{"formula": "Li2CN2", "sg": "No. 139", "xc": "LDA", "volume of the conventional unit cell [Å³]": 110.3, "number of formula units Z": 2}